r2SCAN predicts that AgAu(001) (Imma, No. 74) (10.1 Å thick film) (remark: doubtful) has a work function of 4.6 eV.
r2SCAN gives Co4LuY(0001) (P-3m1, No. 164) a work function of 2.6 eV.
r2SCAN predicts that CoRu3(10-11) (P63/mmc, No. 194) has a work function of 4.7 eV.
SOGGA gives a neutral missing Pd atom (v_Pd) (10-fold site) in a sheet of Pd5SnTe2 (simulation box of 32 atoms) (remark: doubtful) a work function of 4.5 eV.
TM predicts that CuRhSnTi(110) (F-43m, No. 216) (8.8 Å thick film) has a work function of 4.4 eV.
r2SCAN gives C2GaTi4(021) (Cmcm, No. 63) (outermost layer Ga, subsurface Ti) a work function of 3.9 eV.
r2SCAN predicts that CGe3Zr5(10-12) (P63/mcm, No. 193) has a work function of 4.0 eV.
r2SCAN gives C4Hf3Ta(01-18) (R-3m, No. 166) (outermost layer C4Hf3Ta, subsurface C4Hf3Ta) a work function of 3.6 eV.
r2SCAN+SOC gives C5Hf3NbV(010) (Imm2, No. 44) (9.0 Å thick film) a work function of 3.8 eV.
r2SCAN predicts that B2HfTc(100) (Pnma, No. 62) has a work function of 3.3 eV.
r2SCAN+rVV10 gives AuLa5Se4(001) (Immm, No. 71) (outermost layer half a plane of LaSe, subsurface LaAu) a work function of 2.8 eV.
r2SCAN gives the (001) surface of Ni5O4(AsO4)2 (C2/m) (ending in 3 O over 3 Ni) a work function of 7.3 eV.
r2SCAN predicts that Heusler AlMnPd2(110) (Fm-3m, No. 225) has a work function of 4.6 eV.
r2SCAN predicts that Ni3Pt3Sc2(001) (Pmmm, No. 47) (outermost layer NiPt, subsurface ScPt) has a work function of 4.7 eV.
r2SCAN predicts that L10 GaTi(101) (P4/mmm, No. 123) (outermost layer GaTi, subsurface GaTi) has a work function of 4.4 eV.
r2SCAN predicts that μ-phase Ni6Ta7(01-12) (spin-restricted) has a work function of 4.4 eV.